tetragonal intermetallic Ni₄PtAu (P4/mmm), double counting: fixed, kelvin: 600 / PBEsol+DMFT at 600 K with a fixed double counting / smaller of the magnetic-ion shares of the valence and conduction band edge states in DMFT, taken as 0 when no gap exists or a wide band sets it 0.0 %
tetragonal manganese cobalt tin arsenide (Mn₃Co₆Sn₂As) (I4/mmm), double counting: fixed, kelvin: 600 / PBEsol+DMFT at 600 K with a fixed double counting / smaller of the magnetic-ion shares of the valence and conduction band edge states in DMFT, taken as 0 when no gap exists or a wide band sets it 0.0 %
rhombohedral intermetallic TiMnCuBe₃ (R3m), double counting: fixed, kelvin: 600 / PBEsol+DMFT at 600 K with a fixed double counting / smaller of the magnetic-ion shares of the valence and conduction band edge states in DMFT, taken as 0 when no gap exists or a wide band sets it 0.0 %
tetragonal intermetallic MgNi₈ (I4/mmm), double counting: fixed, kelvin: 600 / PBEsol+DMFT at 600 K with a fixed double counting / smaller of the magnetic-ion shares of the valence and conduction band edge states in DMFT, taken as 0 when no gap exists or a wide band sets it 0.0 %
CoSeS (P213) / PBEsol+DMFT at 600 K with a fixed double counting / smaller of the magnetic-ion shares of the valence and conduction band edge states in DMFT, taken as 0 when no gap exists or a wide band sets it 0.0 % / mean long-time local moment on cobalt in dynamical mean-field theory 0.8 μB
tetragonal manganese iridium nitride (Mn₆Ir₂N) (P4/mmm), double counting: fixed, kelvin: 600 / PBEsol+DMFT at 600 K with a fixed double counting / smaller of the magnetic-ion shares of the valence and conduction band edge states in DMFT, taken as 0 when no gap exists or a wide band sets it 0.0 %
trigonal titanium chromium arsenide (TiCrAs₂) (P3̄m1), double counting: fixed, kelvin: 600 / PBEsol+DMFT at 600 K with a fixed double counting / smaller of the magnetic-ion shares of the valence and conduction band edge states in DMFT, taken as 0 when no gap exists or a wide band sets it 0.0 %
tetragonal vanadium gallium antimonide (V₅GaSb₂) (I4/mcm), double counting: fixed, kelvin: 600 / PBEsol+DMFT at 600 K with a fixed double counting / smaller of the magnetic-ion shares of the valence and conduction band edge states in DMFT, taken as 0 when no gap exists or a wide band sets it 0.0 %